Ag2GeTe2S [Cmc21] by r2SCAN+rVV10 -> unit cell volume (Z = 4) 657.4 Å³
AlMo2Ti3 [P4/mmm] by MACE-MPA-0 (machine-learned potential) -> unit cell volume (6 atoms) 96.80 Å³